Simulation summary

Task: estimate the DFT-LDA result for LiFeS2 [No. 164] (remark: another spin order may be lower).
Answer: net magnetic moment 0.99 μB/formula unit

Q: What does r2SCAN meta-GGA give for Sr2Gd2O5 [No. 166]?
A: The net magnetic moment is 0.00 μB/formula unit.

Task: estimate the rev-vdW-DF2 result for Ag2PbSe2 [No. 164].
Answer: net magnetic moment 0.00 μB/formula unit

Q: What does r2SCAN meta-GGA give for VNi5Cu2 [I4/mmm]?
A: The net magnetic moment is 0.00 μB/formula unit.

Task: estimate the r2SCAN meta-GGA result for MgSiTeO6 [No. 149].
Answer: net magnetic moment 0.00 μB/formula unit

Q: What does r2SCAN meta-GGA give for MnCo7 [No. 225]?
A: The net magnetic moment is 15.85 μB/formula unit.

Task: estimate the HSE06 hybrid DFT result for MnSn2O5 [P-1].
Answer: net magnetic moment 0.00 μB/formula unit

Task: estimate the r2SCAN meta-GGA result for Ti4CoIr [P4/mmm].
Answer: net magnetic moment 0.00 μB/formula unit

Task: estimate the r2SCAN+rVV10 result for Cs2Ir8BeAl5Ge2 [No. 139].
Answer: net magnetic moment 0.00 μB/formula unit

Q: What does GGA-PBE give for RhAl3 [No. 221]?
A: The net magnetic moment is 0.00 μB/formula unit.

Q: What does GGA-PBE give for TiFe2Pd [No. 99] (remark: another spin order may be lower)?
A: The net magnetic moment is 4.32 μB/formula unit.

Task: estimate the r2SCAN meta-GGA result for SrMg2O3 [No. 136].
Answer: net magnetic moment 0.00 μB/formula unit